Within r2SCAN+rVV10 with HSE06 band edges, a cubic SiGe(110)/cubic ZnS(110) stack (remark: not checked against measurements) is found to have a valence band discontinuity ΔEv (positive if higher in SiGe) of 2.25 eV.